{"formula": "4H-Si", "xc": "PBEsol", "unit cell volume [Å³]": 160.8, "number of atoms in the cell": 8, "volume per atom [Å³]": 20.10}
{"formula": "Bi2AgS3Cl", "sg": "#11", "xc": "r2SCAN", "unit cell volume (14 atoms) [Å³]": 345.9, "volume per atom [Å³]": 24.71}
{"formula": "HgLiAgSiSe4", "sg": "#82", "xc": "SevenNet-l3i5 (machine-learned potential)", "unit cell volume (16 atoms) [Å³]": 415.5}
{"formula": "AgZn2AlTe4", "sg": "I-42m", "xc": "PBEsol", "unit cell volume (Z = 2) [Å³]": 462.2, "volume per atom [Å³]": 28.89}
{"formula": "TiSc2SiO7", "sg": "#8", "xc": "rigid-ion Morse (force field)", "unit cell volume (22 atoms) [Å³]": 274.6}
{"formula": "TiAg2MgSe4", "sg": "#82", "xc": "HSE12s", "unit cell volume [Å³]": 421.7, "number of formula units Z": 2}
{"formula": "Pb5ZnS4Se2", "sg": "C2/m", "xc": "SevenNet-l3i5 (machine-learned potential)", "unit cell volume [Å³]": 651.5, "number of formula units Z": 2}
{"formula": "InSbTe3", "sg": "#10", "xc": "r²SCAN+D3(BJ)", "unit cell volume (10 atoms) [Å³]": 319.0}